Simulation summary

formula	space group	theory	remark	result
YbLuO3	R3c	r2SCAN	-	total spin moment 1.0 μB/formula unit
tantalum diantimonide	C2/m	r2SCAN	-	magnetic moment per formula unit 0.00 μB
Ca3BiO6	R-3	r2SCAN	-	magnetic moment per formula unit 1.0 μB
ScAu4	P2_1/m	r2SCAN	-	net moment 0.00 μB/formula unit
BaLu2CuO5	Pnma	r2SCAN+U	-	net magnetisation per formula unit 0.00 μB
TiRuO4	Cmmm	r2SCAN	-	magnetic moment per formula unit 0.00 μB
RuNiPd4	Amm2	PBEsol	another spin order may be lower	net magnetic moment 1.93 μB per formula unit
Mn2Ga2Ge	C2/m	r2SCAN	-	total spin moment 0.00 μB/formula unit